crystal; symmetry; functional; remark; result
SrBiFeTiO6; R3; HSE06; not the ground state; calculated band gap Eg 3.48 eV
Sr3LuFeO6; R-3c; HSE06; -; "size of the largest magnetic moment inside any iron atomic sphere 4.01 μB; size of the largest magnetic moment inside any oxygen atomic sphere 0.11 μB"